compound  space group  system  theory  result
LiBePO₄  R3  -  r²SCAN  electron density of states mass 0.58 m_e; effective density of conduction states at 300 K 1.1e+19 per cm³; distance to the next conduction band 2.12 eV; hole mass 8.7 m_e; hole density of states mass 9.0 m_e; effective density of valence states at 300 K 6.8e+20 per cm³
InAlP2  P3m1  -1.5% uniaxial strain along [0001]  r²SCAN  energy relative to the unstrained cell 2.436 meV/atom; uniaxial stress, positive in tension -2.248 GPa
Rb₂KAlF₆  Fm3̄m  -  r²SCAN  bulk modulus 45 GPa
ScHf₂Ni₄Ge₄  Immm  -  r²SCAN  field gradient Vzz (Sc) -0.58 ×10²¹ V/m²; field gradient's asymmetry (Sc) 0.08; quadrupole coupling size (Sc) 3.09 MHz; highest NQR line (Sc) 0.661 MHz; field gradient Vzz (Hf) -10.5 ×10²¹ V/m²; field gradient's asymmetry (Hf) 0.70